We ran PET-OMat-S (machine-learned potential) on alpha-cristobalite SiO2 (space group P41212) and found that its volume of the unit cell (12 atoms) is 183.3 Å³ and its volume per atom is 15.27 Å³.
When tetragonal Cs₂PdCdBr₆ (space group #139) is calculated with r²SCAN, the cell volume is 677.7 Å³, the number of atoms in the cell is 20 and the volume per atom is 33.88 Å³.
We ran r²SCAN on Li2HgBr4 (space group P-42m) and found that its cell volume V (Z = 1) is 204.2 Å³.
When LiSbS (space group P21/m) is calculated with PET-OMAD-S (machine-learned potential), the volume of the conventional unit cell (6 atoms) is 136.5 Å³.
We ran r²SCAN on orthorhombic SrSc₂IrO₆ (space group #26) and found that its conventional cell volume (Z = 8) is 998.4 Å³.
When cubic LiCoGa₂ (space group #225) is calculated with LDA, the cell volume V (Z = 4) is 186.9 Å³ and the volume per atom is 11.68 Å³.
When zinc-blende cadmium telluride is calculated with PBEsol, the unit cell volume (8 atoms) is 273.7 Å³.
When KHg2Tl2 (space group I4/mmm) is calculated with r²SCAN, the unit cell volume (10 atoms) is 323.0 Å³.